DFT results

According to r2SCAN, cubic Cs2KZnF6 (Fm-3m, No. 225) has a DOS at the Fermi level of 0.82 per eV per atom.